DFT (r2SCAN) predicts that tetragonal LiNiF4 [I41md] has a net magnetic moment of 1.00 μB per formula unit. DFT (PBEsol) predicts that cubic ScTi3N4 [Pm-3m] has a total spin moment per formula unit of 0.00 μB. DFT (PBE) predicts that cubic ZrAl3 has a net magnetic moment of 0.00 μB/formula unit. optB86b-vdW predicts that Al2Te5 [C2/m] has a total spin moment of 0.00 μB/formula unit. DFT (LDA) predicts that tetragonal Y2FeAl2Ga4 [I4/mmm] (remark: another spin order may be lower) has a total magnetic moment per formula unit of 1.09 μB. MS1 gives cubic MnFeAl2 [Fm-3m] a magnetic moment of 5.54 μB/formula unit. DFT (r2SCAN) gives hexagonal NpB2 [P6/mmm] a total spin moment per formula unit of 2.9 μB. DFT (r2SCAN) gives orthorhombic Ba2PrGaS5 [Ima2] (remark: 4f moments left out) a magnetic moment of 0.00 μB per formula unit. DFT (r2SCAN) gives monoclinic SrFeNbO5 [C2/c] a total spin moment of 0.00 μB per formula unit. r2SCAN+D4 predicts that triclinic C3HS5Br [P1] has a net magnetic moment of 0.00 μB per formula unit. DFT (r2SCAN) predicts that Mn2Ni [Immm] has a M_tot of 0.00 μB per formula unit. DFT (r2SCAN) gives Zn9Mn9N17 [P3m1] a net magnetic moment of 20.00 μB/formula unit. DFT (r2SCAN) predicts that ZnSeO3 [Pbca] has a total spin moment of 0.00 μB/formula unit. DFT (r2SCAN) predicts that tetragonal Sc5CN4 [I4/m] has a net magnetic moment per f.u. of 0.00 Bohr magnetons. r2SCAN+rVV10 predicts that orthorhombic KBaAlTe3 [Pnma] has a magnetic moment per formula unit of 0.00 μB. r2SCAN+rVV10 predicts that tetragonal Cd3Te2Br2 [P-4m2] has a magnetic moment per formula unit of 0.00 μB. r2SCAN+rVV10 gives tetragonal BaAu2S2 [I41/amd] a magnetic moment of 0.00 μB per formula unit. DFT (LDA) predicts that L12 Fe3Ni has a magnetic moment of 7.56 μB/formula unit. DFT (r2SCAN) predicts that hexagonal Y2Fe8Co9 [P6/mmm] has a total spin moment per formula unit of 36.20 μB. DFT (r2SCAN) gives hexagonal Hf5FeSn3 [P63/mcm] a net magnetic moment of 1.24 μB per formula unit. DFT (r2SCAN) gives orthorhombic Ca4Bi6O13 [Amm2] a net magnetic moment per f.u. of 0.00 Bohr magnetons. DFT (LDA) predicts that monoclinic MnGaSe2I [P2/m] (remark: not the ground state) has a total magnetic moment of 4.28 μB/formula unit. optB88-vdW gives hexagonal FeNiGe [P63/mmc] (remark: not the ground state) a magnetic moment per formula unit of 2.3 μB. DFT (PBE) gives rhombohedral MnCoPt4Al2 [R-3m] (remark: another spin order may be lower) a net moment of 5.86 μB/formula unit.